ReTiSi (P$\bar{6}$2m) by r²SCAN → unit cell volume (9 atoms) 128.4 Å³
NbScCa$_{2}$O$_{6}$ (Fm$\bar{3}$m) by MACE-MPA-0 (machine-learned potential) → volume of the conventional unit cell 530.6 Å³, number of formula units Z 4, volume per atom 13.26 Å³
BSe (R-3m) by LDA → volume of the conventional unit cell (hexagonal axes, 12 atoms) 189.1 Å³
MgSrBaH$_{6}$ (P3m1) by PBEsol → unit cell volume 113.8 Å³, number of formula units Z 1
cesium hexafluoroaurate (R$\bar{3}$) by r²SCAN → conventional cell volume (hexagonal axes, 24 atoms) 426.5 Å³
Cu$_{5}$Ti (Cmmm) by EAM (force field) (remark: doubtful: it relaxed to a cell whose proportions differ from the given one's by over 8%) → unit cell volume (12 atoms) 156.8 Å³
HfCl$_{2}$IBr (Pc) by rVV10 → unit cell volume 323.4 Å³, number of formula units Z 2
blue gold (In$_{2}$Au) by PBEsol → unit-cell volume (12 atoms) 278.9 Å³, volume per atom 23.24 Å³
CuCo$_{3}$Pr$_{2}$B$_{4}$ (C222) by PBEsol → conventional cell volume (20 atoms) 242.5 Å³
copper metavanadate (P$\bar{1}$) by PBEsol → volume of the conventional unit cell 113.9 Å³, number of atoms in the cell 9
AlCuNiRh (Pmmm) by PET-OMat-S (machine-learned potential) → cell volume 49.97 Å³, number of formula units Z 1
Al$_{2}$GaN$_{2}$As (I$\bar{4}$m2) by rev-vdW-DF2 → conventional cell volume (Z = 2) 174.7 Å³
PtCaBr$_{6}$ (R$\bar{3}$) by PBEsol → unit cell volume (hexagonal axes, 24 atoms) 670.7 Å³
Co$_{2}$Ag$_{2}$In$_{3}$Sb$_{3}$ (P3m1) by PBEsol → cell volume V (10 atoms) 206.8 Å³
TiCu3 (Pm-3m) by HSE06 (remark: doubtful) → conventional cell volume 54.34 Å³, number of formula units Z 1
WIn$_{18}$N$_{20}$ (P2$_{1}$/m) by r²SCAN → unit cell volume 1234 Å³, number of atoms in the cell 78
Ag$_{3}$Pt$_{4}$ (R3) by PET-OMAD-S (machine-learned potential) → conventional cell volume (hexagonal axes) 327.8 Å³, number of formula units Z 3
CdLi$_{2}$STe (P3m1) by PBEsol → volume of the conventional unit cell 108.4 Å³, number of atoms in the cell 5, volume per atom 21.68 Å³
ordered Zr$_{0.5}$Ti$_{0.5}$O$_{2}$ (I$\bar{4}$m2) by rigid-ion Morse (force field) → volume of the conventional unit cell (12 atoms) 155.0 Å³
VSiP (P4/nmm) by HSE06 → volume of the unit cell 77.38 Å³, number of atoms in the cell 6, volume per atom 12.90 Å³
Pt$_{3}$Se$_{4}$ (R$\bar{3}$m) by vdW-DF-cx → conventional cell volume (hexagonal axes, Z = 3) 412.0 Å³, volume per atom 19.62 Å³
Ga$_{5}$Co$_{2}$Nd (Immm) by r²SCAN → unit cell volume 263.4 Å³, number of formula units Z 2, volume per atom 16.46 Å³
CdBeGe$_{2}$P$_{4}$ (I$\bar{4}$) by PET-OMAD-S (machine-learned potential) → volume of the conventional unit cell (Z = 2) 313.4 Å³, volume per atom 19.59 Å³
TaGaSeCl4 (C2) by optB88-vdW → conventional cell volume (14 atoms) 360.4 Å³